Calculated properties

| formula | space group | theory | result |
|---|---|---|---|
| Se | P3121 | PET-OMAD-S+D3(BJ) (machine-learned potential) | unit-cell volume (3 atoms) 67.16 Å³; volume per atom 22.39 Å³ |
| Ti3Mo3Co7 | R3m | r2SCAN+rVV10 | unit cell volume (hexagonal axes, Z = 3) 482.5 Å³ |
| NiCoSi2 | P21 | r2SCAN | cell volume V 86.07 Å³; number of formula units Z 2 |
| ThRe2Si2 | I4/mmm | r2SCAN | cell volume V (10 atoms) 178.2 Å³ |
| NaTlCl2 | P63/mmc | r2SCAN+rVV10 | unit cell volume (Z = 2) 209.8 Å³ |
| Tl2ZrBr4Cl2 | C2/m | r2SCAN+rVV10 | unit cell volume 540.9 Å³; number of formula units Z 2; volume per atom 30.05 Å³ |
| ZrNiAuAl | P-3m1 | PBEsol | volume of the unit cell 129.8 Å³; number of atoms in the cell 8 |
| gamma-TiH | P42/mmc | PBE+rVV10L | unit cell volume 39.68 Å³; number of atoms in the cell 4; volume per atom 9.920 Å³ |
| PtNi2 | Cmcm | r2SCAN | conventional cell volume 147.5 Å³; number of atoms in the cell 12 |
| Ba2Si | Fm-3m | PBEsol | cell volume V (Z = 4) 480.5 Å³ |
| Mg2ZnN2 | I4/mmm | r2SCAN | unit cell volume 118.7 Å³; number of formula units Z 2; volume per atom 11.87 Å³ |
| FeCoPt4Ni6 | Immm | PBEsol | volume of the unit cell (24 atoms) 292.5 Å³ |
| Zn2STe | R3m | MACE-MPA-0+D3(BJ) (machine-learned potential) | unit cell volume (hexagonal axes) 283.3 Å³; number of formula units Z 3 |
| Sr4LaIr | I4/m | r2SCAN | volume of the conventional unit cell (12 atoms) 546.1 Å³ |
| NbW3Rh4Ni8 | I4/mmm | HSE06 | unit cell volume (32 atoms) 400.6 Å³ |
| Ti11IrO24 | C2 | r2SCAN+U | cell volume V 831.6 Å³; number of formula units Z 2; volume per atom 11.55 Å³ |
| Ga2SeTe2 | R-3m | rev-vdW-DF2 | unit cell volume (hexagonal axes) 375.6 Å³; number of formula units Z 3; volume per atom 25.04 Å³ |
| SrIn2ZrN4 | R3m | r2SCAN | unit cell volume (hexagonal axes) 361.7 Å³; number of atoms in the cell 24; volume per atom 15.07 Å³ |
| CaCdZn2O4 | Amm2 | vdW-DF-C09 | unit cell volume 233.6 Å³; number of formula units Z 2 |
| KCuZrS3 | Cmcm | CHGNet 0.3.0 (machine-learned potential) | unit cell volume (24 atoms) 529.2 Å³; volume per atom 22.05 Å³ |
| L10 AuCu | P4/mmm | PBE | volume of the unit cell 30.26 Å³; number of formula units Z 1 |
| GdTaIr6 | Fm-3m | PBE | volume of the conventional unit cell (Z = 4) 507.5 Å³ |
| Ge5Si3 | P3m1 | PBE | unit cell volume 180.5 Å³; number of atoms in the cell 8 |
| MgSbO2Cl | P21/m | r2SCAN+rVV10 | unit cell volume 160.1 Å³; number of formula units Z 2 |
| Ga6P3As2Sb | P3m1 | PET-OMAD-S (machine-learned potential) | volume of the unit cell (Z = 1) 266.8 Å³ |
| ZrTa3Si4 | Pmm2 | PBEsol | volume of the unit cell 129.2 Å³; number of atoms in the cell 8 |
| C26H16S2 | P21/c | r2SCAN+D3(BJ) | volume of the unit cell (Z = 2) 886.9 Å³; volume per atom 10.08 Å³ |
| Lu2MgS4 thiospinel | - | PBEsol | cell volume V (56 atoms) 1281 Å³; volume per atom 22.87 Å³ |
| Co3Cu4 | R3m | MEAM (force field) | unit-cell volume (hexagonal axes, Z = 3) 242.6 Å³ |
| ZrPtSi2 | R-3m | MS2 | volume of the unit cell (hexagonal axes, 12 atoms) 194.3 Å³ |
| α-Al2O3 | R-3c | PBEsol | volume of the unit cell (hexagonal axes) 256.8 Å³; number of atoms in the cell 30 |
| Ga2Al3N4As | Imm2 | PBEsol | volume of the conventional unit cell (Z = 2) 254.6 Å³ |